Calculated properties

| Compound | Symmetry | Theory | Remark | Static dielectric constant |
|---|---|---|---|---|
| BiCa4OP | I4mm, no. 107 | r2SCAN | - | 20 |
| CMgN2 | I-4m2, no. 119 | LDA | - | 6 |
| vacancy-ordered double perovskite Cl6K2Pd | Fm-3m, no. 225 | r2SCAN | has imaginary modes | 8 |
| pseudobrookite-type O5Sc2Ti | - | r2SCAN | - | 21 |
| BaGeN2 | Cmce, no. 64 | r2SCAN | - | 17 |
| AgAl2LiSe4 | I-4, no. 82 | PBEsol | - | 8 |
| MgSeO3·2H2O | P21/c, no. 14 | r2SCAN | - | 6 |
| AgGeO5Sb | C2/c, no. 15 | r2SCAN | - | 10 |